Computed values

## TiTaHfAl5 in P4/mmm
PBEsol+DMFT results
largest local d moment surviving at long times in the paramagnet: 0.119 μB
instantaneous d-shell moment (maximum over sites): 1.643 μB
mass enhancement m*/m: 1.064

## SrCuMnGe2 in I-4m2, +1% [001] uniaxial strain
PBEsol+DMFT results
largest local d moment surviving at long times in the paramagnet: 3.145 μB
instantaneous d-shell moment (maximum over sites): 3.373 μB

## Rb3RhO4 in I4/mmm, uniaxial ε_[100] = -3%, ε⊥ = 0
PBEsol+DMFT results
remark: doubtful: the differences between the cells may be largely numerical noise or rounding
largest local d moment surviving at long times in the paramagnet: 0.641 μB

## WMo2Ru3 in P-6m2, neutral Mo-on-W antisite, 54-atom cell
PBEsol+DMFT results
largest local d moment surviving at long times in the paramagnet: 0.102 μB
instantaneous d-shell moment (maximum over sites): 1.774 μB

## TiP4 in C2/c
PBEsol+DMFT results
largest local d moment surviving at long times in the paramagnet: 0.381 μB
instantaneous d-shell moment (maximum over sites): 1.659 μB
mass enhancement m*/m: 1.331

## Co2Au5Si in Pbam
PBEsol+DMFT results
largest local d moment surviving at long times in the paramagnet: 0.687 μB
instantaneous d-shell moment (maximum over sites): 1.519 μB
mass enhancement m*/m: 2.261

## KLiMnCl6 in P312, neutral Cl interstitial, 27-atom cell
PBEsol+DMFT results
largest local d moment surviving at long times in the paramagnet: 3.619 μB
instantaneous d-shell moment (maximum over sites): 3.773 μB

## Mn2FeAs in F-43m, +0.5% uniaxial strain along [111]
PBEsol+DMFT results
largest local d moment surviving at long times in the paramagnet: 2.793 μB
instantaneous d-shell moment (maximum over sites): 3.091 μB

## ilmenite-type zinc metatitanate in R-3
PBEsol+DMFT results
largest local d moment surviving at long times in the paramagnet: 0.000 μB
instantaneous d-shell moment (maximum over sites): 1.171 μB

## MnHfF6 in R-3
PBEsol+DMFT results
largest local d moment surviving at long times in the paramagnet: 4.915 μB
instantaneous d-shell moment (maximum over sites): 4.923 μB

## Fe4PtPd in F-43m, Au(Fe), dopant: Au, 25%
PBEsol+DMFT results
largest local d moment surviving at long times in the paramagnet: 2.399 μB
instantaneous d-shell moment (maximum over sites): 2.677 μB

## LiScNiSi in F-43m
PBEsol+DMFT results
largest local d moment surviving at long times in the paramagnet: 0.000 μB
instantaneous d-shell moment (maximum over sites): 0.997 μB